According to r2SCAN, CaPbO3 (Ima2) has a total magnetic moment of 0.00 μB/formula unit.

At the r2SCAN level, Sr4Ni3O9 (C2) shows a total magnetic moment of 0.00 μB/formula unit.

According to r2SCAN+SOC, hexagonal MgPrZn (P-62m, hexagonal) (remark: another spin order may be lower) has a total magnetic moment of 2.75 μB/formula unit.

According to r2SCAN, hexagonal SrTaN2 (P6_3/mmc, hexagonal) has a total magnetic moment of 0.00 μB/formula unit.

At the r2SCAN level, cubic Mg3Ag8Ga5 (Pm-3m, cubic) shows a total magnetic moment of 0.00 μB/formula unit.

According to PBE, hexagonal RbVI3 (P6_3/mmc, hexagonal) has a total magnetic moment of 0.00 μB/formula unit.

According to HSE06, orthorhombic calcium scandate (Cmce, orthorhombic) has a total magnetic moment of 0.00 μB/formula unit.

According to r2SCAN, monoclinic Pb2CdTeO6 (P2_1/c, monoclinic) has a total magnetic moment of 0.00 μB/formula unit.